GGA-PBE gives Fe₂Hf (space group Fd3̄m, No. 227) a net moment per formula unit of 2.96 μB.
HSE06+D3 predicts that RbCdCl3 (space group Pnma) has a net moment per formula unit of 0.00 μB.
r2SCAN+rVV10 predicts that SnGeF₄ (space group P2₁, No. 4) has a net moment per formula unit of 0.00 μB.
GGA-PBEsol predicts that FeCoPt6 (space group P4mm) has a net moment per formula unit of 0.00 μB.
r2SCAN+rVV10 predicts that Cd₂Sb₃I (space group C2/c, No. 15) has a net moment per formula unit of 0.00 μB.
HSE06+D3 predicts that CdCu₂SiSe₃S (space group Cm, No. 8) has a net moment per formula unit of 0.00 μB.
GGA-PBEsol predicts that LiOsP2O6 (space group R3m) (remark: another spin order may be lower) has a net moment per formula unit of 2.99 μB.
r²SCAN gives Cu₃Ag₂Co₂ (space group C2/m, No. 12) (remark: another spin order may be lower) a net moment per formula unit of 3.72 μB.
HSE12s gives Ni₅Au₃ (space group I4̄m2, No. 119) (remark: doubtful: the cell isn't fully relaxed; another spin order may be lower) a net moment per formula unit of 4.99 μB.
GGA-PBEsol gives LiMgPdSn-type CoFeVSi a net moment per formula unit of 1.90 μB.
r2SCANh predicts that Ge₂₃SiO₄₈ (space group C2, No. 5) has a net moment per formula unit of 0.00 μB.
DFT-LDA gives Mn₂Sn₂S₃Te (space group Pm, No. 6) a net moment per formula unit of 0.01 μB.
GGA-PBE gives MnN (space group Fm-3m) (remark: not the ground state) a net moment per formula unit of 2.88 μB.
GGA-PBEsol gives Ni₆Pd₆CoFeV₂ (space group I4̄2m, No. 121) (remark: another spin order may be lower) a net moment per formula unit of 8.44 μB.
r²SCAN predicts that CsKSc8Zr6N16 (space group P2/m) has a net moment per formula unit of 0.00 μB.
r2SCAN+U gives RbMn₃C₄O₁₂ (space group R32, No. 155) a net moment per formula unit of 14.0 μB.
GGA-PBEsol gives FeCs₂F₅ (space group P4/mmm, No. 123) a net moment per formula unit of 0.00 μB.
r2SCAN+rVV10 gives SrZnSb2 (space group Pnma) a net moment per formula unit of 0.00 μB.
r²SCAN predicts that Ir₂Cs₃O₆ (space group R3̄, No. 148) has a net moment per formula unit of 0.00 μB.
r²SCAN gives HgNi (space group Pm3̄m, No. 221) a net moment per formula unit of 0.00 μB.
r2SCAN+D4 predicts that AsOCl (space group P212121) has a net moment per formula unit of 0.00 μB.
r²SCAN gives Sn₃Ti₄ZrO₁₆ (space group Pc, No. 7) a net moment per formula unit of 0.00 μB.
r²SCAN gives Co₈Gd₃B₆ (space group Fmmm, No. 69) a net moment per formula unit of 6.3 μB.
HSEsol gives KLiCd3S4 (space group R3m) a net moment per formula unit of 0.00 μB.
r²SCAN predicts that PtNi₈ (space group I4/mmm, No. 139) has a net moment per formula unit of 6.50 μB.
GGA-PBEsol predicts that Rh₂₃FeNb₈ (space group P4/mmm, No. 123) has a net moment per formula unit of 0.00 μB.
r²SCAN predicts that TiMgLi₆N₄ (space group I4̄, No. 82) has a net moment per formula unit of 0.00 μB.
r2SCANh predicts that Nb₃Sr₂TlO₁₀ (space group P4/mmm, No. 123) has a net moment per formula unit of 0.00 μB.
MS2 predicts that VGeO₄ (space group Cmmm, No. 65) (remark: other calculations of this phase find no net moment) has a net moment per formula unit of 1.00 μB.
HSEsol predicts that PdCs₂Cl₄ (space group C2/m, No. 12) has a net moment per formula unit of 0.00 μB.
r²SCAN gives Sn₃NaK₃Se₈ (space group P4/nbm, No. 125) a net moment per formula unit of 0.00 μB.
r²SCAN predicts that Hf₈CN₄ (space group R3̄m, No. 166) has a net moment per formula unit of 0.00 μB.